* CuAu-I ordered In0.5Ga0.5As (P-4m2, #115), complex of Sn at the In position and Sn at the In position, ordered alloy: r²SCAN (remark: Sn_In–Sn_In(+2) can rearrange into a lower defect) ΔE relative to the closest pair (lowest found, q = +2, d = 5.87 Å) -0.07 eV, ΔE relative to the closest pair (lowest found, q = +2, d = 5.92 Å) -0.07 eV
* quartz-type germanium(IV) oxide, complex of N at the O position and Si at the Ge position: r²SCAN ΔE relative to the closest pair (lowest found, q = -1, d = 3.39 Å) -0.37 eV, ΔE relative to the closest pair (lowest found, q = -1, d = 3.42 Å) -0.38 eV, ΔE relative to the closest pair (lowest found, q = -1, d = 3.63 Å) -0.39 eV, ΔE relative to the closest pair (lowest found, q = -1, d = 4.08 Å) -0.43 eV
* β-Ga2O3 (C2/m), C on O's site next to Zr on Ga's site: r²SCAN ΔE relative to the closest pair (lowest found, q = -1, d = 3.64 Å) -0.23 eV